Calculated properties

La2YAlO6 (C2/m) / SevenNet-0 (machine-learned potential) / volume of the unit cell: 268.2 Å³ / number of formula units Z: 2
Sc2ZrN3 (Immm) / HSE06 / unit-cell volume (Z = 2): 137.5 Å³